When Sn2GeSe3 (C2/c) is calculated with MS1 (remark: doubtful: it includes the strain energy of another functional's geometry), the energy difference ΔE with respect to the Immm ordered configuration is -0.286 meV atom⁻¹.